Calculated properties

Task: estimate the DFT-PBEsol result for Ca6 In2 O1 (Fm-3m, cubic).
Answer: cell volume (36 atoms) 957.9 Å³ and volume per atom 26.61 Å³

Task: estimate the r2SCAN+rVV10 result for Cr1 O4 Tl2 (Pnma, orthorhombic).
Answer: cell volume 482.2 Å³, number of atoms in the cell 28 and volume per atom 17.22 Å³

Q: What does DFT (LDA) give for Al1 B1 Cr2 (P63/mmc, hexagonal)?
A: The cell volume is 87.04 Å³ and the number of atoms in the cell is 8.

Task: estimate the DFT-PBEsol result for Ag1 Ti7 (Fm-3m, cubic).
Answer: cell volume 532.4 Å³ and number of formula units Z 4

Task: estimate the DFT-HSE06 result for Br1 La1 O2 Pb1 (Cmcm, orthorhombic).
Answer: cell volume 434.4 Å³ and number of atoms in the cell 20

Task: estimate the MACE-MPA-0 (machine-learned potential) result for PtPdNi2Si4 (Pm).
Answer: cell volume (8 atoms) 109.2 Å³ and volume per atom 13.64 Å³

Task: estimate the r2SCAN+U result for Fe1 Li1 Ni2 O4 (I4/mmm, tetragonal).
Answer: cell volume (Z = 2) 143.5 Å³

Q: What does DFT-r2SCAN give for Au3 Bi1 Sb1 (P-1, triclinic)?
A: The cell volume (Z = 2) is 226.2 Å³.

Q: What does DFT-PBEsol give for La2 O6 Pb1 Zr1 (P21/c, monoclinic)?
A: The cell volume (20 atoms) is 318.2 Å³ and the volume per atom is 15.91 Å³.

Q: What does SevenNet-0 (machine-learned potential) give for As2 Ca1 Ni2 (I4/mmm, tetragonal)?
A: The cell volume (10 atoms) is 166.8 Å³.

Task: estimate the DFT-HSE06 result for As3 Au4 Ba2 P1 Sr2 (C2, monoclinic).
Answer: cell volume 624.8 Å³ and number of atoms in the cell 24

Q: What does LAK give for rock-salt InN (Fm-3m, cubic) (remark: doubtful: the cell isn't fully relaxed)?
A: The cell volume is 103.3 Å³ and the number of atoms in the cell is 8.

Q: What does DFT-r2SCAN give for Ni2Pt3Ag2 (I4/mmm)?
A: The cell volume (14 atoms) is 203.6 Å³ and the volume per atom is 14.54 Å³.

Task: estimate the DFT-HSE06 result for Ag4 Fe1 Hf1 (F-43m, cubic).
Answer: cell volume 441.2 Å³ and number of formula units Z 4

Q: What does PET-OMat-S (machine-learned potential) give for Co2 Fe1 Pt5 (Cmmm, orthorhombic)?
A: The cell volume (16 atoms) is 226.9 Å³.

Q: What does r2SCAN0 give for rutile CrO2 (P42/mnm, tetragonal)?
A: The cell volume is 55.14 Å³, the number of atoms in the cell is 6 and the volume per atom is 9.190 Å³.

Q: What does DFT (LDA) give for In1 Na1 S2 (R-3m, rhombohedral)?
A: The cell volume (hexagonal axes) is 239.9 Å³, the number of formula units Z is 3 and the volume per atom is 19.99 Å³.

Q: What does DFT-PBEsol give for Co3 Pt1 Si4 (R3, rhombohedral)?
A: The cell volume (hexagonal axes, 24 atoms) is 275.3 Å³.

Q: What does HISS give for Ge2 Nb1 Ti1 Y2 (P-4m2, tetragonal)?
A: The cell volume is 125.7 Å³ and the number of atoms in the cell is 6.

Task: estimate the DFT-PBEsol result for InGa4Sb5 (Imm2).
Answer: cell volume (20 atoms) 592.6 Å³

Q: What does DFT-HSE06 give for Cs2 P2 V1 (Ibam, orthorhombic)?
A: The cell volume is 684.8 Å³, the number of formula units Z is 4 and the volume per atom is 34.24 Å³.

Task: estimate the Tersoff (force field) result for Si3C (Imm2).
Answer: cell volume (16 atoms) 229.4 Å³ and volume per atom 14.34 Å³

Q: What does PET-OMAD-S (machine-learned potential) give for Ti1 W1 (Fd-3m, cubic)?
A: The cell volume is 250.3 Å³ and the number of formula units Z is 8.

Q: What does DFT-PBEsol give for Ga1 Pt4 Sn1 Y4 (P4/m, tetragonal)?
A: The cell volume (Z = 1) is 209.2 Å³.

Q: What does rev-vdW-DF2 give for Ga2 S3 (R-3m, rhombohedral)?
A: The cell volume (hexagonal axes, 15 atoms) is 285.8 Å³.

Task: estimate the DFT-r2SCAN result for Zn4OTeS2 (P-42m).
Answer: cell volume (8 atoms) 154.4 Å³ and volume per atom 19.30 Å³

Task: estimate the DFT-HSE06 result for Br2 Ca3 Cl1 P1 (P4/mmm, tetragonal).
Answer: cell volume 197.7 Å³ and number of formula units Z 1

Q: What does PET-OMAD-S (machine-learned potential) give for Ba1 Ca1 Cu2 Ga2 (P-3m1, trigonal)?
A: The cell volume (6 atoms) is 133.8 Å³ and the volume per atom is 22.30 Å³.

Q: What does DFT-r2SCAN give for Pd6 Sc5 Zn1 (Immm, orthorhombic)?
A: The cell volume (24 atoms) is 412.8 Å³.

Task: estimate the r2SCAN+rVV10 result for rhombohedral graphitic C3N4 (R3m, rhombohedral).
Answer: cell volume (hexagonal axes) 182.1 Å³ and number of atoms in the cell 21

Task: estimate the DFT-PBEsol result for Ca3SnSe4 (Cmmm).
Answer: cell volume (Z = 2) 414.5 Å³ and volume per atom 25.91 Å³

Task: estimate the CHGNet 0.3.0 (machine-learned potential) result for Cl2 Cs1 Rb1 (P4/mmm, tetragonal).
Answer: cell volume 163.8 Å³, number of formula units Z 1 and volume per atom 40.96 Å³